Computed values

Within r²SCAN, ecandrewsite (zinc metatitanate) is found to have an explicit (electron-phonon) part of the temperature derivative of the energy gap at 300 K of -0.59 meV/K, an electron-phonon zero-point renormalization of the band gap (fixed lattice) of -584 meV and a fixed-lattice el-ph ΔEg(300 K) including ZPR of -667 meV.
Within r²SCAN, Pr2(C2O4)(HPO3)2·4H2O (space group P-1) (remark: The zero-point shift is larger than 1.5 eV, far beyond any that we have tested, so it's doubtful; By 300 K the gap moves by over half of itself, which is too much for a theory of second order; 4f levels left out) is found to have an explicit (electron-phonon) part of the temperature derivative of the energy gap at 300 K of -1.95 meV/K, an electron-phonon zero-point renormalization of the band gap (fixed lattice) of -1787 meV and a fixed-lattice el-ph ΔEg(300 K) including ZPR of -2212 meV.
zinc-blende ZnS (space group F-43m) was studied in r²SCAN, where its explicit (electron-phonon) part of the temperature derivative of the energy gap at 300 K equals -0.45 meV/K, its electron-phonon zero-point renormalization of the band gap (fixed lattice) equals -103 meV and its fixed-lattice el-ph ΔEg(300 K) including ZPR equals -194 meV.
Within r²SCAN, SrZnAsO (space group P-3m1) is found to have an implicit (volume expansion) part of the temperature derivative of the energy gap at 300 K of -0.05 meV/K, a zero-point lattice expansion (ZPLE) contribution to the band gap ZPR of -6 meV and a thermal expansion contribution to the band gap renormalization at 300 K (including zero-point expansion) of -16 meV.
iron trialuminide (space group P42/mnm) was studied in r²SCAN, where its explicit (electron-phonon) part of the temperature derivative of the energy gap at 300 K equals -0.23 meV/K, its electron-phonon zero-point renormalization of the band gap (fixed lattice) equals -66 meV and its fixed-lattice el-ph ΔEg(300 K) including ZPR equals -106 meV.
Within r²SCAN, Cu2CdGeS4 (space group I-42m) is found to have an implicit (volume expansion) part of the temperature derivative of the energy gap at 300 K of -0.09 meV/K, a zero-point lattice expansion (ZPLE) contribution to the band gap ZPR of -27 meV and a thermal expansion contribution to the band gap renormalization at 300 K (including zero-point expansion) of -40 meV.
YAl3N4 (space group Cm) was studied in r²SCAN, where its explicit (electron-phonon) part of the temperature derivative of the energy gap at 300 K equals -0.70 meV/K, its electron-phonon zero-point renormalization of the band gap (fixed lattice) equals -355 meV and its fixed-lattice el-ph ΔEg(300 K) including ZPR equals -493 meV.
Within r²SCAN, ordered Ga0.5Al0.5Sb (space group I-42d) is found to have an explicit (electron-phonon) part of the temperature derivative of the energy gap at 300 K of -0.32 meV/K, an electron-phonon zero-point renormalization of the band gap (fixed lattice) of -36 meV and a fixed-lattice el-ph ΔEg(300 K) including ZPR of -109 meV.
Within r²SCAN, M'-yttrium tantalate (space group P2/c) is found to have an explicit (electron-phonon) part of the temperature derivative of the energy gap at 300 K of -0.57 meV/K, an electron-phonon zero-point renormalization of the band gap (fixed lattice) of -513 meV and a fixed-lattice el-ph ΔEg(300 K) including ZPR of -597 meV.
Within r²SCAN, CuPt2S4 (space group P2/m) is found to have an explicit (electron-phonon) part of the temperature derivative of the energy gap at 300 K of -0.08 meV/K, an electron-phonon zero-point renormalization of the band gap (fixed lattice) of -25 meV and a fixed-lattice el-ph ΔEg(300 K) including ZPR of -35 meV.
benitoite-type BaSi4O9 was studied in r²SCAN, where its temperature coefficient of the band gap at 300 K equals -0.82 meV/K, its ΔEg(ZPR) equals -654 meV, its ΔEg at 300 K relative to the static-lattice gap equals -799 meV, its band gap shift ΔEg at 300 K relative to 0 K equals -145 meV and its average electronic contribution to the dielectric constant equals 2.80.
Ba3SbP (space group P21/c) was studied in r²SCAN, where its temperature coefficient of the band gap at 300 K equals -0.49 meV/K, its ΔEg(ZPR) equals -117 meV, its ΔEg at 300 K relative to the static-lattice gap equals -216 meV, its band gap shift ΔEg at 300 K relative to 0 K equals -99 meV and its average electronic contribution to the dielectric constant equals 8.60.